First-principles data

Compound	Space group	Method	Result
tetragonal Pt6GaAl	P4/mmm, tetragonal	revTPSS	unit-cell volume (8 atoms) 116.9 Å³
ZnTe	C222	PBEsol+D3	volume of the unit cell (Z = 6) 299.8 Å³; volume per atom 24.98 Å³
trigonal YScAlN3	P3m1, trigonal	DFT-PBEsol	cell volume (Z = 1) 67.43 Å³
monoclinic Ag5H2F12	P21/c, monoclinic	DFT-r2SCAN	unit-cell volume 484.9 Å³; number of formula units Z 2; volume per atom 12.76 Å³